DFT results

When Al3 Cr4 Nb1 [P4/mmm, #123] is calculated with PBEsol (remark: another spin order may be lower), the magnetic moment is 8.51 μB/formula unit.
We ran r²SCAN on ZrTa2C3 [C2/c] and found that its total magnetic moment per formula unit is 0.00 μB.
We ran r²SCAN on Ag7 Cd1 [Fm$\bar{3}$m, #225] and found that its net moment is 0.00 μB/formula unit.
When Fe1 Mo1 O6 Te1 [P2$_{1}$2$_{1}$2, #18] is calculated with rVV10 (remark: not the ground state), the net moment per formula unit is 4.00 μB.
We ran r²SCAN on Y5Co2In2 [P-1] and found that its total magnetic moment is 0.00 μB per formula unit.
When Ti4MoN2 [I4/mmm] is calculated with r²SCAN, the net moment is 0.00 μB/formula unit.
We ran r²SCAN on Cr3 W1 [Cmcm, #63] and found that its total magnetic moment is 0.06 μB per formula unit.
We ran v2-sregTM on Co2 Fe2 Ge1 [R$\bar{3}$m, #166] and found that its M$_{tot}$ per f.u. is 7.99 μ_B.